Calculated properties

crystal & symmetry & theory & cell volume V [Å³] & number of formula units Z \\
\hline
CrRh2Te4 & C2/m & r²SCAN+rVV10 & 319.8 & 2 \\